Calculated properties

Compound	Space group	Functional	Calculated electronic band gap [eV]
SrMgSn	#194	HSE06	0.00